Calculated properties

| crystal | symmetry | method | remark | result |
|---|---|---|---|---|
| CaBeSi | P6̄m2 | r2SCAN+rVV10 | - | unit cell volume 56.85 Å³; number of atoms in the cell 3; volume per atom 18.95 Å³ |
| Zr₆Sn₁₆RuTaO₄₈ | P3̄1m | r2SCAN | - | unit cell volume (72 atoms) 877.7 Å³ |
| GeSe | P6₃/mmc | LDA | - | unit cell volume 84.97 Å³; number of atoms in the cell 4 |
| In2V2O7 | Fd-3m | r2SCAN+U | - | unit cell volume (88 atoms) 953.9 Å³ |
| Ge5Se6 | R-3m | r2SCAN+rVV10 | - | unit cell volume (hexagonal axes, 33 atoms) 736.2 Å³ |
| Ge32NSe31 | Pm-3m | r2SCAN | - | unit cell volume (64 atoms) 1395 Å³; volume per atom 21.79 Å³ |
| TaPTe | C2/m | PBEsol | doubtful: it relaxed to a cell whose proportions differ from the given one's by over 8% | unit cell volume (Z = 4) 229.6 Å³ |
| W₂Mo₄Co₃Ru | Amm2 | r2SCAN+rVV10 | - | unit cell volume 280.6 Å³; number of formula units Z 2 |
| NbP | I4₁md | PBEsol | - | unit cell volume (8 atoms) 124.3 Å³ |
| Ag₂Sb | Fm3̄m | AM05 | - | unit cell volume 274.5 Å³; number of atoms in the cell 12 |
| CrAg₃ | I4/mmm | PBEsol | - | unit cell volume 130.2 Å³; number of atoms in the cell 8 |
| CdNaO₂ | P4/mmm | PBEsol | - | unit cell volume 48.44 Å³; number of atoms in the cell 4 |
| In₃Te₄ | R3̄m | optB88-vdW | - | unit cell volume (hexagonal axes, 21 atoms) 667.2 Å³; volume per atom 31.77 Å³ |
| CdZnSe₂ | R3m | Stillinger-Weber (force field) | - | unit cell volume (hexagonal axes) 301.0 Å³; number of formula units Z 3 |
| NiAs-type MgTe | - | PBEsol | - | unit cell volume (4 atoms) 103.1 Å³; volume per atom 25.77 Å³ |
| GaAl₄N₂P₃ | I4̄m2 | LDA | - | unit cell volume 307.1 Å³; number of atoms in the cell 20; volume per atom 15.35 Å³ |
| Sr₃Sb₂O₈ | R3̄m | MACE-MPA-0 (machine-learned potential) | - | unit cell volume (hexagonal axes) 638.8 Å³; number of atoms in the cell 39 |
| SrZrN2 | R-3m | r2SCAN | - | unit cell volume (hexagonal axes) 175.4 Å³; number of formula units Z 3 |
| Ti₃Al₅ | Cmmm | GAM | - | unit cell volume 248.8 Å³; number of formula units Z 2 |
| W₃MoB₈ | P3m1 | PET-OMat-S (machine-learned potential) | - | unit cell volume 110.7 Å³; number of formula units Z 1; volume per atom 9.224 Å³ |
| Al₈PAs₃Sb₄ | R3m | r2SCAN | - | unit cell volume (hexagonal axes) 1236 Å³; number of formula units Z 3 |
| Hg₂CdSe₂S | Cmc2₁ | HSE06+D3 | - | unit cell volume 645.6 Å³; number of formula units Z 4; volume per atom 26.90 Å³ |
| BaMgAsO₄F | C2/c | HSE06 | - | unit cell volume 453.8 Å³; number of formula units Z 4; volume per atom 14.18 Å³ |
| Hf₂NbSe₆ | Immm | PBE | - | unit cell volume 405.8 Å³; number of formula units Z 2; volume per atom 22.55 Å³ |
| Cs₂KInI₄ | P2/m | mBEEF | - | unit cell volume (Z = 1) 422.7 Å³ |
| La₂SnBr₈ | C2/m | r2SCAN+rVV10 | - | unit cell volume 714.3 Å³; number of atoms in the cell 22; volume per atom 32.47 Å³ |
| Au | Fm3̄m | EAM (force field) | - | unit cell volume 67.92 Å³; number of atoms in the cell 4 |
| In₂Al₃As₄Bi | R3m | PBEsol | - | unit cell volume (hexagonal axes, 30 atoms) 799.0 Å³ |
| Ga₃NPAs | P3m1 | PBE | - | unit cell volume 112.0 Å³; number of formula units Z 1 |
| theta-TaN | P6̄m2 | r2SCAN | - | unit cell volume 21.54 Å³; number of atoms in the cell 2 |
| HfTi₃ | P6₃/mmc | r2SCAN | - | unit cell volume 148.7 Å³; number of formula units Z 2; volume per atom 18.59 Å³ |
| YSc₂N₃ | C2/m | r2SCAN | - | unit cell volume (Z = 4) 299.6 Å³ |